Hf2Ti4In2C in Immm by r²SCAN -> total spin moment per formula unit 0.00 μB
monoclinic Fe2O5 in C2/m, monoclinic by GGA-PBEsol (remark: not the ground state) -> total spin moment per formula unit 3.74 μB